r²SCAN gives orthorhombic Co2Ti5B12 in #71 a magnetic moment per formula unit of 0.00 μB.

optB86b-vdW gives orthorhombic SiHClF2 in #36 a magnetic moment per formula unit of 0.00 μB.

r²SCAN predicts that tetragonal NiNa2KO2 in #139 has a magnetic moment per formula unit of 0.00 μB.

r²SCAN gives alpha-Ta5Si3 a magnetic moment per formula unit of 0.00 μB.

r²SCAN predicts that triclinic In2Ir2O8H in #1 (remark: the magnetic order is undecided) has a magnetic moment per formula unit of 0.00 μB.

r²SCAN predicts that orthorhombic Ba3CO3Cl4 in #62 has a magnetic moment per formula unit of 0.00 μB.

r²SCAN gives tetragonal Ag6SiO8S in #141 a magnetic moment per formula unit of 0.00 μB.

PBE+U predicts that Fe3Nb4O12F2 in R-3m (remark: another spin order may be lower) has a magnetic moment per formula unit of 11.99 μB.

r2SCAN+rVV10 gives SrPtCd2 in Cmcm a magnetic moment per formula unit of 0.00 μB.

r2SCAN+rVV10 predicts that orthorhombic HfC2N4 in #58 has a magnetic moment per formula unit of 0.00 μB.

r²SCAN predicts that trigonal Zn9Ir2Ru in #164 has a magnetic moment per formula unit of 0.00 μB.

LDA predicts that PuSi in Pnma has a magnetic moment per formula unit of 5.53 μB.

GGA-PBE gives L10 FeNi in #123 a magnetic moment per formula unit of 3.15 μB.

r2SCAN+rVV10 predicts that monoclinic UGeI6 in #12 has a magnetic moment per formula unit of 0.00 μB.

r²SCAN predicts that cubic Cu3La3Sb4 in #220 has a magnetic moment per formula unit of 0.00 μB.

r2SCAN+U predicts that monoclinic Fe3LiO4 in #12 has a magnetic moment per formula unit of 0.00 μB.

r²SCAN gives monoclinic Y2La4O9 in #12 a magnetic moment per formula unit of 0.00 μB.

HSE06 predicts that trigonal PdCo6Fe in #156 (remark: doubtful: the run may have ended in a false, metastable or unconverged electronic or spin state; another spin order may be lower) has a magnetic moment per formula unit of 14.71 μB.

r2SCAN+U gives tetragonal CrGaSbO6 in #102 a magnetic moment per formula unit of 0.00 μB.

r2SCAN+rVV10 gives tetragonal InZnAsSe in #115 a magnetic moment per formula unit of 0.00 μB.

r²SCAN predicts that orthorhombic Al5Co6Si in #65 has a magnetic moment per formula unit of 0.00 μB.

r²SCAN gives tetragonal FeCuO in #129 a magnetic moment per formula unit of 0.00 μB.

r2SCAN+rVV10 gives CuAuAs2Te2 in Cc a magnetic moment per formula unit of 0.00 μB.

r²SCAN gives orthorhombic SnC2N4 in #60 a magnetic moment per formula unit of 0.00 μB.

r²SCAN predicts that tetragonal ZnCu2Ti2 in #139 has a magnetic moment per formula unit of 0.00 μB.

r²SCAN gives triclinic V2MnNa6F18 in #1 (remark: another spin order may be lower) a magnetic moment per formula unit of 5.00 μB.

r²SCAN predicts that monoclinic Mo3V2Ti2 in #12 has a magnetic moment per formula unit of 0.00 μB.

r²SCAN predicts that PtP2 in Pnnm has a magnetic moment per formula unit of 0.00 μB.

r2SCAN+rVV10 gives monoclinic GaSi2Sb in #6 a magnetic moment per formula unit of 0.00 μB.

r²SCAN gives CaRuF5 in P21/c a magnetic moment per formula unit of 0.00 μB.

r2SCAN+rVV10 gives VMoBr6 in P-6 a magnetic moment per formula unit of 0.00 μB.

r2SCAN+rVV10 gives tetragonal AlInP2 in #92 a magnetic moment per formula unit of 0.00 μB.